Calculated properties

Within OFR2, tetragonal Fe<sub>3</sub>GeO<sub>4</sub> (I-42m) (remark: not the ground state) is found to have a DOS near E<sub>F</sub> (about ±0.2 eV) of 0.478 states/eV per atom, a spin polarization P close to the Fermi level of -100 % and a largest local magnetic moment (spin contribution) of 3.629 Bohr magnetons.
tetragonal RuNaRb<sub>2</sub>Br<sub>6</sub> (I4/m) was studied in r2SCAN+rVV10, where its crystallographic density D<sub>x</sub> equals 4.27 g/cm³, its formation energy ΔE<sub>cp</sub> relative to the most competing phases equals 36 meV/atom and its cohesive energy equals 3.15 eV per atom.
tetragonal AuPtScY (P4mm) was studied in r2SCAN meta-GGA, where its NN Sc–Pt separation equals 2.84 Å, its NN Sc–Au separation equals 2.92 Å and its NN Y–Pt separation equals 3.04 Å.
Within HSE06 hybrid DFT, HfSn2 (I4/mcm) is found to have a calculated band gap E<sub>g</sub> of 0.0 eV.
Within r2SCAN meta-GGA, PuNb2O8 (C2/m) is found to have a m<sub>e</sub>* (DOS) of 30 m_e, an effective density of states at the conduction band edge at 300 K of 4e+21 cm⁻³, an energy of the next same-spin conduction band above the lowest conduction band of 0.35 eV, a spin splitting between the conduction band edges of 0.27 eV, an effective mass of a hole (m*<sub>h</sub>) of 5.2 m_e and a valence band DOS mass of 4.7 m_e.
monoclinic C<sub>6</sub>H<sub>12</sub>Cl<sub>2</sub>MnN<sub>4</sub>O<sub>2</sub> (P2<sub>1</sub>/c) was studied in r2SCAN+rVV10, where its K/G equals 3.07, its longitudinal speed of sound equals 3.72 km s⁻¹, its transverse wave speed c<sub>T</sub> equals 1.77 km s⁻¹, its Debye-averaged speed of sound equals 2.00 km s⁻¹, its Debye temperature θ<sub>D</sub> equals 271 K and its amorphous limit of the lattice thermal conductivity equals 0.84 W/(m K).
C40 CrSi2 (P6222) was studied in HSE06 hybrid DFT, where its calculated direct band gap equals 1.61 eV. In experiments on it, the smallest direct gap is 0.67 eV (optical absorption).
Within LAK, tetragonal Cr<sub>5</sub>Si<sub>3</sub> (I4/mcm) is found to have a local spin moment on Cr of 2.62 Bohr magnetons and a local spin moment on Si of 0.03 Bohr magnetons.